Calculated properties

At the PET-OMat-S (machine-learned potential) level, orthorhombic GaBa [Imma, No. 74] (remark: doubtful: it relaxed to a cell whose proportions differ from the given one's by over 8%) shows a unit-cell volume of 258.5 Å³ and a number of formula units Z of 4.
According to LDA, B1 BeO has a unit-cell volume (8 atoms) of 46.70 Å³.
According to r2SCAN+D4, β-BiAsO$_4$ has a unit-cell volume (24 atoms) of 301.2 Å³.
At the r²SCAN level, YZnFeO6 [P312] shows a unit-cell volume of 103.9 Å³ and a number of atoms in the cell of 9.
According to PET-OMAD-S (machine-learned potential), orthorhombic Bi$_2$Mg$_2$Sr [Fmmm, No. 69] has a unit-cell volume of 604.7 Å³ and a number of formula units Z of 4.
At the PET-OMat-S+D3(BJ) (machine-learned potential) level, trigonal HfSiC$_2$ [P3m1, No. 156] shows a unit-cell volume of 103.9 Å³ and a number of formula units Z of 2.
According to r²SCAN, double perovskite TaYSr$_2$O$_6$ has a unit-cell volume of 281.8 Å³ and a number of formula units Z of 2.
At the HSEsol level, monoclinic La$_2$BrCl$_2$ [C2/m, No. 12] shows a unit-cell volume (Z = 4) of 655.6 Å³ and a volume per atom of 32.78 Å³.